DFT (r2SCAN) predicts that monoclinic Cu4La11Si6 [C2/m] has a distance to the convex hull of 0.0 meV per atom, an atomisation energy per atom of 4.72 eV per atom, a N(EF) of 0.51 per eV per atom, a bare electronic specific heat coefficient γ of 25.2 mJ/(mol K²) and a mass density of 5.82 g cm⁻³. PBEsol+DMFT predicts that MgNiPdAl [I4/mmm] has a Sommerfeld parameter γ of 4.768 mJ/(mol K²). DFT (r2SCAN) gives tetragonal Pd12TaY3 [P4/mmm] a distance to the convex hull of 0.0 meV per atom, an atomisation energy per atom of 5.14 eV per atom, a N(EF) of 0.18 per eV per atom, a bare electronic specific heat coefficient γ of 6.9 mJ/(mol K²), a mass density of 10.76 g cm⁻³ and an energy of formation including the spin-orbit interaction of -0.791 eV per atom. DFT (r2SCAN) gives tetragonal In4Ca9H [I4/m] a distance to the convex hull of 8 meV per atom, an atomisation energy per atom of 2.66 eV per atom, a N(EF) of 0.68 per eV per atom, a bare electronic specific heat coefficient γ of 22.5 mJ/(mol K²) and a mass density of 3.25 g cm⁻³. PBEsol+DMFT gives cubic Co8TiZr3Sc4 [Pm-3m] a Sommerfeld parameter γ of 57.54 mJ/(mol K²). DFT (r2SCAN) gives triclinic Au2Cu13 [P-1] a distance to the convex hull of 21 meV per atom, an atomisation energy per atom of 3.83 eV per atom, a N(EF) of 0.28 per eV per atom, a bare electronic specific heat coefficient γ of 9.8 mJ/(mol K²), a mass density of 10.94 g cm⁻³ and an energy of formation including the spin-orbit interaction of -0.008 eV per atom. DFT (r2SCAN) predicts that co-substituted Ni3Sn4 (Au on 1/9 Ni sites, In on 1/12 Sn sites) has a reaction volume change ΔV/V0 (elements → compound) of -11.0 %, an energy of formation ΔEf of -0.231 eV/atom and a ΔE vs. competing phases of 0.019 eV/atom. PBEsol+DMFT predicts that monoclinic Al3CuNi2 [P2/m] has a Sommerfeld parameter γ of 3.570 mJ/(mol K²). DFT (r2SCAN) predicts that tetragonal Rh2NiScB [P4/mmm] has a distance to the convex hull of 0.0 meV per atom, an atomisation energy per atom of 5.90 eV per atom, a N(EF) of 0.04 per eV per atom, a bare electronic specific heat coefficient γ of 0.50 mJ/(mol K²) and a mass density of 8.21 g cm⁻³. r2SCAN+rVV10 predicts that monoclinic Sn3GeS4 [Pm] has a constant-volume heat capacity (Cv, 50 K) of 72.0 J/(mol K), a constant-volume heat capacity (Cv, 100 K) of 131.2 J/(mol K), a constant-volume heat capacity (Cv, 200 K) of 176.0 J/(mol K), a constant-volume heat capacity (Cv, 298 K) of 188.0 J/(mol K), a constant-volume heat capacity (Cv, 600 K) of 196.8 J/(mol K) and a constant-volume heat capacity (Cv, 1000 K) of 198.4 J/(mol K). DFT (r2SCAN) predicts that monoclinic Cr2Mo6V3 [C2/m] has a distance to the convex hull of 75 meV per atom, an atomisation energy per atom of 5.01 eV per atom, a N(EF) of 0.58 per eV per atom, a bare electronic specific heat coefficient γ of 15.0 mJ/(mol K²) and a mass density of 8.67 g cm⁻³. DFT (r2SCAN) predicts that trigonal Pt2BiO6 [P-31m] has a distance to the convex hull of 42 meV per atom, an atomisation energy per atom of 4.20 eV per atom, a N(EF) of 0.23 per eV per atom, a bare electronic specific heat coefficient γ of 4.86 mJ/(mol K²), a mass density of 10.13 g cm⁻³ and an energy of formation including the spin-orbit interaction of -0.762 eV per atom. a learned potential, quasi-harmonic to first order, at constant pressure, on a structure that the potential relaxed and DFT didn't predicts that tetragonal ZrHf2O6 [P4_2/mnm] has a MLIP-predicted specific heat at constant pressure at 300 K of 172.8 J/(mol K). DFT (r2SCAN) predicts that orthorhombic Al9Pd2Sr3 [Immm] has a distance to the convex hull of 67 meV per atom, an atomisation energy per atom of 3.72 eV per atom, a N(EF) of 0.38 per eV per atom, a bare electronic specific heat coefficient γ of 12.5 mJ/(mol K²) and a mass density of 4.04 g cm⁻³. DFT (r2SCAN) gives tetragonal PdMoTa2 [P4/mmm] a distance to the convex hull of 84 meV per atom, an atomisation energy per atom of 6.61 eV per atom, a N(EF) of 0.80 per eV per atom, a bare electronic specific heat coefficient γ of 7.52 mJ/(mol K²), a mass density of 14.12 g cm⁻³ and an energy of formation including the spin-orbit interaction of -0.207 eV per atom. PET-OMAD-S (machine-learned potential) predicts that CaSnSe2 [R-3m] has a lowest q = 0 optical phonon frequency ν_opt (minus sign if imaginary) of 66.90 cm^-1, an average linear thermal expansion coefficient at 300 K of 17.72 ×10⁻⁶ K⁻¹, a basal-plane linear expansion coefficient α⊥ at 300 K of 18.10 ×10⁻⁶ K⁻¹, a linear expansion coefficient α∥c at 300 K of 16.95 ×10⁻⁶ K⁻¹, a Grüneisen γ(300 K) of 1.776 and a Cp (300 K) of 99.64 J/(mol K).